First-principles data

Q: What does SCAN+rVV10 give for hexagonal Mg3N2 (magnesium nitride) (P6_3/mmc, #194)?
A: The volume of the conventional unit cell (10 atoms) is 123.5 Å³.

Task: estimate the PBEsol result for β-quartz germanium dioxide.
Answer: volume of the conventional unit cell 148.0 Å³ and number of atoms in the cell 9

Task: estimate the r²SCAN+rVV10 result for L12 scandium trialuminide (Pm-3m, #221).
Answer: volume of the conventional unit cell 67.88 Å³ and number of formula units Z 1

Q: What does PBE give for stephanite (Ag5SbS4)?
A: The volume of the conventional unit cell (40 atoms) is 893.2 Å³ and the volume per atom is 22.33 Å³.